trigonal KLiHgF$_6$ (P312, #149) was studied in r²SCAN, where its volume of the unit cell (Z = 1) equals 144.6 Å³.
rhombohedral AgGaAl$_2$ (R-3m, #166) was studied in r²SCAN, where its volume of the unit cell (hexagonal axes) equals 198.7 Å³ and its number of atoms in the cell equals 12.
Within r2SCAN+rVV10, rhombohedral NaPb$_2$GaI$_6$ (R3, #146) is found to have a volume of the unit cell (hexagonal axes, 30 atoms) of 1220 Å³.
Within r²SCAN, tetragonal HfPdCuSi$_2$ (I-4m2, #119) is found to have a volume of the unit cell of 147.9 Å³ and a number of formula units Z of 2.
tetragonal KNaF$_2$ (I4$_1$/amd, #141) was studied in HSE, where its volume of the unit cell equals 258.4 Å³ and its number of formula units Z equals 4.
Within HSE, triclinic RuPb$_4$P$_4$ (P1, #1) is found to have a volume of the unit cell (Z = 1) of 215.4 Å³ and a volume per atom of 23.93 Å³.
MoSi2-type TaNi$_2$ was studied in EAM (force field) (remark: doubtful: it relaxed to a cell whose proportions differ from the given one's by over 8%), where its volume of the unit cell equals 76.39 Å³ and its number of formula units Z equals 2.
Within r²SCAN, La4Ni3Rh (Pmm2) is found to have a volume of the unit cell of 183.8 Å³ and a number of formula units Z of 1.
Within WC, tetragonal Ba$_2$CoMnO$_5$ (P4/mmm, #123) is found to have a volume of the unit cell of 119.3 Å³ and a number of atoms in the cell of 9.
Within LDA, KBrI2 (P63/mmc) is found to have a volume of the unit cell (Z = 2) of 416.3 Å³.
Within r²SCAN, tetragonal HfZrCu (P4/mmm, #123) is found to have a volume of the unit cell of 113.5 Å³, a number of formula units Z of 2 and a volume per atom of 18.92 Å³.
hexagonal SbVTe$_4$ (P-6m2, #187) was studied in PBE+D3(BJ), where its volume of the unit cell (Z = 1) equals 159.3 Å³ and its volume per atom equals 26.55 Å³.
Within r2SCAN+rVV10, cubic MgYCo$_4$ (F-43m, #216) is found to have a volume of the unit cell of 342.2 Å³ and a number of atoms in the cell of 24.
Hf2ZrTi3N6 (Cm) was studied in rev-vdW-DF2, where its volume of the unit cell (24 atoms) equals 258.3 Å³.
Within MACE-MPA-0 (machine-learned potential), tetragonal AcCuOTe (P4/nmm, #129) is found to have a volume of the unit cell (8 atoms) of 175.0 Å³.
Within PBE+D3(BJ), trigonal ordered In$_{0.75}$Ga$_{0.25}$Se (P3m1, #156) is found to have a volume of the unit cell (8 atoms) of 225.6 Å³.